Simulation summary

1. magnesium nickel oxide (MgNiO3) (space group R-3, no. 148), conduction electrons: r2SCAN+U + SOC (remark: The electrons are so heavy that they may hop rather than move in bands, which the calculation assumes) peak thermoelectric power factor per relaxation time at 300 K 25 ×10¹⁰ W/(m K² s), peak thermoelectric power factor per relaxation time at 600 K 26 ×10¹⁰ W/(m K² s), peak thermoelectric power factor per relaxation time at 900 K 25 ×10¹⁰ W/(m K² s)
2. Mn2(PO4)3 (space group R-3, no. 148): r2SCAN+U bulk elastic modulus 73 GPa
3. Sr4Pd2In3 (space group C2/m): DFT (r2SCAN) C11 39.5 GPa, C12 32.7 GPa, C13 18.6 GPa, C22 62.4 GPa, C23 28.4 GPa, C33 48.8 GPa
4. Pb2O3 (100) (P21/c)/GaAs (110) (F-43m) heterojunction: r2SCAN+rVV10 with HSE06 band edges valence-band offset (Pb2O3 minus GaAs) -0.75 eV, conduction-band offset (Pb2O3 minus GaAs) -0.07 eV
5. lithium silver copper bromide (Li2AgCuBr4) (space group Pmn21, no. 31): r2SCAN+rVV10 electron mass parallel to the a-axis 0.31 mₑ, me*[001] 0.33 mₑ, effective mass of electrons along the crystallographic b axis 0.36 mₑ
6. barium scandium bismuth oxide (Ba2ScBiO6) (space group R-3, no. 148), -1% biaxial strain parallel to (0001): SevenNet-0 (machine-learned potential) (remark: doubtful) volume 15.1 Å^3/atom
7. B-Ta2O5, conduction electrons: HSE06 + SOC thermoelectric power (TEP) at 900 K with doping of 1e+18 per cubic centimetre -824 uV/K, thermoelectric power (TEP) at 900 K with doping of 1e+19 per cubic centimetre -626 uV/K, thermoelectric power (TEP) at 900 K with doping of 1e+20 per cubic centimetre -427 uV/K, thermoelectric power (TEP) at 900 K with doping of 1e+21 per cubic centimetre -229 uV/K
8. Sc2SiSe (space group I41/amd), temperature: 600: DFT (r2SCAN) (remark: without scattering by electrons; metallic, and in good metals electrons carry most of the heat; the lattice part leaves out scattering by electrons, so may be too high) r2SCAN Boltzmann-transport lattice thermal conductivity κl along the best-conducting direction at 600 K 10.98 W m⁻¹ K⁻¹, r2SCAN-BTE orientationally averaged lattice thermal conductivity at 600 K in the isotopically pure limit 10.08 W m⁻¹ K⁻¹, BTE-calculated LTC along the a axis at 600 K using r2SCAN 10.98 W m⁻¹ K⁻¹, phonon thermal conductivity along b at 600 K from r²SCAN Boltzmann transport calculations 10.98 W m⁻¹ K⁻¹, lattice thermal conductivity along the c axis at 600 K (BTE, r2SCAN) 7.64 W m⁻¹ K⁻¹
9. beta-ZnMoO4: DFT (r2SCAN) shear modulus of elasticity 37.7 GPa, modulus of elasticity 104 GPa, Poisson's ratio 0.38, crystal density 5.72 g/cm^3, bulk modulus B 144 GPa, elastic anisotropy index Aᵁ 4.7; vs experiment: ZnMoO4 (P-1): density = 4.34 g/cm³
10. As2Se3 (space group Pnma), Ge on As's site, site 4c at 0.05 0.25 0.17, in the growth that favours it most: r2SCAN+rVV10 with HSE06 band edges (remark: The perfect crystal gains by a distortion that a defect or a carrier set off in another calculation, so it is probably unstable at 0 K, and these numbers are for the undistorted form) formation energy at the VBM for charge state +1 0.26 eV, formation energy at the VBM for charge state 0 1.09 eV, formation energy at the VBM for charge state -1 1.11 eV
11. CdInAsS (space group R3m, no. 160), Sn replacing In, Δμ at the growth limit of lowest defect ΔHf: r2SCAN+rVV10 with HSE06 band edges formation energy at the VBM for charge state +1 -0.64 eV, formation energy at the VBM for charge state 0 0.27 eV
12. strontium lanthanum bismuth oxide (Sr2LaBiO6) (space group P21/c, no. 14): DFT (r2SCAN) phonon free energy Fph(50 K) 49 meV atom⁻¹, phonon free energy Fph(100 K) 46 meV atom⁻¹, phonon free energy Fph(200 K) 32 meV atom⁻¹, phonon free energy Fph(298 K) 9 meV atom⁻¹, phonon free energy Fph(600 K) -100 meV atom⁻¹, phonon free energy Fph(1000 K) -303 meV atom⁻¹
13. ordered Mg0.5Cd0.5Te (space group Pmn21, no. 31), Al replacing Mg, Δμ at the growth limit of lowest defect ΔHf: r2SCAN+rVV10 with HSE06 band edges formation energy at the VBM for charge state +1 -1.07 eV, formation energy at the VBM for charge state -1 3.52 eV
14. WOF4 (space group I4, no. 79), F vacancy defect: hybrid DFT (HSE06) (+1/0) CTL above the VBM 4.49 eV, (+1/0) CTL below the CBM 1.79 eV
15. In2Al5P3As4 (space group R3m, no. 160): DFT (LDA) volume 22.8 Å^3/atom
16. BaFe2Nb2(PO4)6 (space group P21/c, no. 14): r2SCAN+U E above hull 0.0 meV atom⁻¹, crystal density 3.41 g/cm^3